Calculated properties

formula	symmetry	method	cell volume V (Z = 2) [Å³]
In2SbSe5	Cmmm	r2SCAN+rVV10	396.6